Within r²SCAN+U, MgNiW2O8 (#1) is found to have an occupation n_3d per Ni atom of 8.2, an occupied Ni 3d band center relative to the valence band maximum of -2.28 eV, an occupation n_5d per W atom of 3.0, an occupied W 5d band center relative to the valence band maximum of -4.18 eV, an occupation n_2p per O atom of 4.9 and an occupied O 2p band center relative to the valence band maximum of -2.62 eV.
Mg3Ag4 (R-3) was studied in r2SCAN, where its occupation n_4d per Ag atom equals 9.9 and its silver 4d band centre (filled states only, Fermi level at zero) equals -5.25 eV.
Within r2SCAN, alpha-LaB3O6 is found to have an occupation n_5d per La atom of 1.0, an occupied La 5d band center relative to the valence band maximum of -3.01 eV, an occupation n_4f per La atom of 0.2, an occupied La 4f band center relative to the valence band maximum of -2.04 eV, an occupation n_2p per B atom of 1.1 and an occupied B 2p band center relative to the valence band maximum of -5.31 eV.
Within r2SCAN, Bi2GaTaO7 (#74) is found to have an occupation n_4p per Ga atom of 0.7, an occupied Ga 4p band center relative to the valence band maximum of -3.71 eV, an occupation n_5d per Ta atom of 2.3, an occupied Ta 5d band center relative to the valence band maximum of -4.38 eV, an occupation n_2p per O atom of 5.0 and an occupied O 2p band center relative to the valence band maximum of -2.84 eV.